Calculated properties

r²SCAN+D3(BJ) gives a neutral Se vacancy (V_Se) (site 4 of 5) in Hf2ZrSn2Se10 (P-3m1, no. 164) (45-atom host supercell, chemical potentials taken from the elemental phases) a formation energy of 3.50 eV.
DFT-r2SCAN gives double perovskite LiLa2IrO6(010) surface (top layer O, then O) a m_loc of the uppermost Ir sites of 0.73 μ_B.
DFT-r2SCAN predicts that Y5Rh4Zn (P4/mmm, no. 123) has an enthalpy of formation of -0.78 eV/atom.
DFT-r2SCAN predicts that Sr3Al2Sn3 (Cmcm) has an absorption cross section per particle volume (C_abs/V) for a small sphere immersed in water, 400 to 700 nm of 11 μm²/μm³ and an absorption cross section per particle volume (C_abs/V) for a small sphere immersed in water, 700 to 1350 nm of 5.2 μm²/μm³.
r²SCAN+rVV10 gives CsSeS (P-1, no. 2) a principal component of the electric field gradient at the cesium site of 6.23 ×10²¹ V/m², a (V_xx − V_yy)/V_zz at the Cs site of 0.76, a modulus of the cesium nuclear quadrupole coupling e²Qq/h of 0.517 MHz, a maximum cesium nuclear quadrupole resonance (NQR) frequency of 0.104 MHz, a principal component of the electric field gradient at the selenium site of -61.7 ×10²¹ V/m² and a (V_xx − V_yy)/V_zz at the Se site of 0.38.
DFT-r2SCAN predicts that UCu4Al8 (I4/mmm) has a largest magnetic moment from the spin density integrated over an atomic sphere of 2.47 μ_B.
PET-OMat-S (machine-learned potential) gives PtAuZn (I4mm, no. 107) a minimum optical phonon frequency ω_min at the Γ point (imaginary modes negative) of 69.96 cm⁻¹.
DFT-r2SCAN gives Sr2Ca6Au (Fm-3m, no. 225) a shear modulus of 7.5 GPa, an elastic modulus of 19.8 GPa, a Poisson's ratio ν of 0.31, a ρ of 2.64 g/cm^3, a bulk modulus of 17.5 GPa and a universal anisotropy index (5G_V/G_R + K_V/K_R − 6) of 2.4.